- Al2S3 (space group I41/amd), holes: r2SCAN + spin-orbit coupling max. power factor/τ (T = 300 K) 15 ×10¹⁰ W/(m K² s), max. power factor/τ (T = 600 K) 21 ×10¹⁰ W/(m K² s), max. power factor/τ (T = 900 K) 23 ×10¹⁰ W/(m K² s)
- Sr4Al6WO16 (space group I-43m), electrons: r2SCAN + spin-orbit coupling max. power factor/τ (T = 300 K) 3.0 ×10¹⁰ W/(m K² s), max. power factor/τ (T = 600 K) 8.3 ×10¹⁰ W/(m K² s), max. power factor/τ (T = 900 K) 13 ×10¹⁰ W/(m K² s)
- ZnGa2Te4 (space group P-42m), valence-band holes: HSE06 + spin-orbit coupling maximum power factor divided by relaxation time at 600 K with a Seebeck coefficient magnitude of at least 100 μV/K 22 ×10¹⁰ W/(m K² s)
- wurtzite-stannite Cu2CdGeS4 (space group Pmn21), electrons: HSE06 + spin-orbit coupling maximum power factor divided by relaxation time at 900 K with a Seebeck coefficient magnitude of at least 100 μV/K 8.4 ×10¹⁰ W/(m K² s)
- Ca2OTe (space group P4/nmm), electrons: r2SCAN + spin-orbit coupling max. power factor/τ (T = 300 K) 3.4 ×10¹⁰ W/(m K² s), max. power factor/τ (T = 600 K) 9.4 ×10¹⁰ W/(m K² s), max. power factor/τ (T = 900 K) 16 ×10¹⁰ W/(m K² s)
- BaZrV2O8 (space group P-3m1), holes: HSE06 + spin-orbit coupling max. power factor/τ (T = 300 K) 7.9 ×10¹⁰ W/(m K² s), max. power factor/τ (T = 600 K) 23 ×10¹⁰ W/(m K² s), max. power factor/τ (T = 900 K) 34 ×10¹⁰ W/(m K² s)
- SrCaGaGeN (space group P21/m), valence-band holes: HSE06 + spin-orbit coupling max. power factor/τ (T = 300 K) 7.2 ×10¹⁰ W/(m K² s), max. power factor/τ (T = 600 K) 23 ×10¹⁰ W/(m K² s), max. power factor/τ (T = 900 K) 40 ×10¹⁰ W/(m K² s)
- K2AgAs (space group Cmcm), electrons: HSE06 + spin-orbit coupling maximum power factor divided by relaxation time at room temperature with a Seebeck coefficient magnitude of at least 100 μV/K 4.0 ×10¹⁰ W/(m K² s), maximum power factor divided by relaxation time at 600 K with a Seebeck coefficient magnitude of at least 100 μV/K 16 ×10¹⁰ W/(m K² s), maximum power factor divided by relaxation time at 900 K with a Seebeck coefficient magnitude of at least 100 μV/K 35 ×10¹⁰ W/(m K² s)
- ilmenite-type LiAsO3, n-type conduction: r2SCAN + spin-orbit coupling max. power factor/τ (T = 300 K) 3.1 ×10¹⁰ W/(m K² s), max. power factor/τ (T = 600 K) 8.5 ×10¹⁰ W/(m K² s), max. power factor/τ (T = 900 K) 15 ×10¹⁰ W/(m K² s)
- Sr2YAlS5 (space group Cmc21), n-type conduction: r2SCAN + spin-orbit coupling max. power factor/τ (T = 300 K) 3.9 ×10¹⁰ W/(m K² s), max. power factor/τ (T = 600 K) 11 ×10¹⁰ W/(m K² s), max. power factor/τ (T = 900 K) 18 ×10¹⁰ W/(m K² s)
- Mg7SiN6 (space group Ibam), holes: HSE06 + spin-orbit coupling max. power factor/τ (T = 300 K) 5.6 ×10¹⁰ W/(m K² s), max. power factor/τ (T = 600 K) 13 ×10¹⁰ W/(m K² s), max. power factor/τ (T = 900 K) 19 ×10¹⁰ W/(m K² s)
- Ba3SnTeS4 (space group Cmcm), valence-band holes: HSE06 + spin-orbit coupling max. power factor/τ (T = 300 K) 14 ×10¹⁰ W/(m K² s), max. power factor/τ (T = 600 K) 24 ×10¹⁰ W/(m K² s), max. power factor/τ (T = 900 K) 27 ×10¹⁰ W/(m K² s)